Sn2PtSe6 [P-31m], sheet, 4 layers | r2SCAN+rVV10+SOC | cleavage energy 0.29 J/m²